BO$_{4}$Ta (space group I4$_{1}$/amd), (1 0 0)-oriented surface, on: cation | r²SCAN (remark: with the H2O split) | adsorption energy of H$_{2}$O at a cation site: -1.60 eV | adsorption energy difference (H$_{2}$O minus NH$_{3}$) at a metal or metalloid cation site: -0.17 eV